First-principles data

Ba2LaBiO6 (space group P21/c) was studied in r2SCAN, where its formation energy equals -2.60 eV/atom.
Within MS2, Ag8SiS6 (space group Pna21) (remark: it relaxed far from the starting structure) is found to have a formation energy of -0.16 eV/atom.